Simulation summary

Within r2SCAN+rVV10, NbSi₂ (0001) (P6₂22) on a GeTe (111) (Fm3̄m) substrate (remark: this method failed a lab check: work of separation) is found to have an ideal work of separation (W_sep) of 1.53 J m-2.